Computed values

At the r²SCAN+rVV10 level, Ca5In2Bi6 in Pbam shows a bulk elastic modulus of 36 GPa. According to HSE, monoclinic CdZnInSbTe<sub>2</sub> in Cc has a calculated E<sub>g</sub> of 1.29 eV. At the r²SCAN level, substitutional La on the Ba site (12-fold site) in rhombohedral Ba<sub>8</sub>Sr<sub>6</sub>Ir in R-3 (1 in every 16 substituted) shows a unit cell dimension a of 11.71 Å, a unit cell dimension c of 21.68 Å, an avg. dopant–NN distance (12 neighbors) of 4.370 Å and a lattice volume change on a per-atom basis of -2.088 %. According to r²SCAN, Rb2KIrF6 in C2/m has an electron mass parallel to the b-axis of 3.2 m_e, an effective mass m<sub>n</sub>* for electrons 4° away from the c axis of 3.2 m_e and a m<sub>e</sub>* (4° from a*) of 4.7 m_e.